First-principles data

* SrLa3Zn4 in P4/mmm: DFT (r2SCAN) C_abs/V of a small sphere in water (400–700 nm) 23 μm²/μm³, C_abs/V of a small sphere in water (700–1350 nm) 5.7 μm²/μm³
* Ag8CuNi in Cmmm, -1.5% biaxial strain in the (001) plane: DFT (r2SCAN) atomic volume 15.8 Å3/atom